Computed values

[DFT-r2SCAN] NdCrS3 (Pnma): mean phonon frequency (Nd) = 110 cm-1, mean phonon frequency (Cr) = 224 cm-1, mean phonon frequency (S) = 253 cm-1
[RPA+ on r2SCAN's orbitals] Y2O3, Zn migration by the interstitial mechanism, bixbyite, charge 0 (remark: In r2SCAN a form with the displaced host atom further from the guest, or the host further rearranged, lies up to 0.4 eV below the lowest compact form; this method missed its lab check): migration barrier (in all three dimensions) = 0.31 eV